Computed values

When TaNbCr4C4N2 in Imm2 is calculated with PBEsol+DMFT, the Sommerfeld coefficient γ is 9.29 mJ/(mol K²).
When Nb12SeS3 in Fm-3 is calculated with PBEsol+DMFT, the Sommerfeld coefficient γ is 29.36 mJ/(mol K²).